hybrid DFT (HSE06) run on CaRu2GeAs (I4mm), (100) in-plane biaxial strain of -0.5% finished: calculated bandgap = 0.0 eV
hybrid DFT (HSE06) run on TiNbRu3Al (Amm2) finished: lowest q = 0 optical phonon frequency ν_opt (minus sign if imaginary) = 144.0 cm-1
DFT (r2SCAN) run on (110) MnGa4 surface (Im-3m), outermost layer MnGa2, subsurface 2 Ga finished: work function = 4.5 eV
DFT (r2SCAN) run on Rh(Se2O5)(SeO4) (Cc) finished: electron effective mass = 9.20 m_0